Compound  Method  Remark  Result
cobalt-zirconium-chromium metallic glass (73 at.% Co, 20 at.% Zr and 7 at.% Cr)  DFT (r2SCAN)  a learned potential made the glass  harmonic lattice specific heat C_V at 500 K 0.375 kJ/(kg K); harmonic lattice specific heat C_V at 600 K 0.377 kJ/(kg K)
a-Ti20.8Zr9.7Mg4.2O65.3  r2SCAN+rVV10  a learned potential made the glass  harmonic lattice specific heat C_V at 500 K 0.726 kJ/(kg K); harmonic lattice specific heat C_V at 600 K 0.753 kJ/(kg K)
amorphous germanium-antimony-selenium (20 at.% Ge, 12 at.% Sb and 68 at.% Se)  r2SCAN+rVV10  a learned potential made the glass  harmonic lattice specific heat C_V at 500 K 0.295 kJ/(kg K); harmonic lattice specific heat C_V at 600 K 0.297 kJ/(kg K)
amorphous Ta72Zr28 oxide  r2SCAN+rVV10  a learned potential made the glass  harmonic lattice specific heat C_V at 100 K 0.137 kJ/(kg K); harmonic lattice specific heat C_V at 150 K 0.203 kJ/(kg K); harmonic lattice specific heat C_V at 200 K 0.254 kJ/(kg K); harmonic lattice specific heat C_V at 250 K 0.292 kJ/(kg K); harmonic lattice specific heat C_V at 300 K 0.321 kJ/(kg K); harmonic lattice specific heat C_V at 400 K 0.359 kJ/(kg K)
a-Ta16.1Bi9.7Ti6.5O67.7  r2SCAN+rVV10  a learned potential made the glass  harmonic lattice specific heat C_V at 500 K 0.351 kJ/(kg K); harmonic lattice specific heat C_V at 600 K 0.362 kJ/(kg K)
amorphous Ta58Si25Hf17 oxide  r2SCAN+rVV10  a learned potential made the glass  harmonic lattice specific heat C_V at 100 K 0.138 kJ/(kg K); harmonic lattice specific heat C_V at 150 K 0.203 kJ/(kg K); harmonic lattice specific heat C_V at 200 K 0.253 kJ/(kg K); harmonic lattice specific heat C_V at 250 K 0.293 kJ/(kg K); harmonic lattice specific heat C_V at 300 K 0.324 kJ/(kg K); harmonic lattice specific heat C_V at 400 K 0.367 kJ/(kg K)
a-Sn16.2Al12.9In7.7O63.2  r2SCAN+rVV10  a learned potential made the glass  harmonic lattice specific heat C_V at 500 K 0.524 kJ/(kg K); harmonic lattice specific heat C_V at 600 K 0.544 kJ/(kg K)
iron-tantalum-silicon-phosphorus metallic glass (69 at.% Fe, 10 at.% Ta, 16 at.% Si and 5 at.% P)  DFT (r2SCAN)  a learned potential made the glass  harmonic lattice specific heat C_V at 100 K 0.208 kJ/(kg K); harmonic lattice specific heat C_V at 150 K 0.285 kJ/(kg K); harmonic lattice specific heat C_V at 200 K 0.327 kJ/(kg K); harmonic lattice specific heat C_V at 250 K 0.352 kJ/(kg K); harmonic lattice specific heat C_V at 300 K 0.366 kJ/(kg K); harmonic lattice specific heat C_V at 400 K 0.382 kJ/(kg K)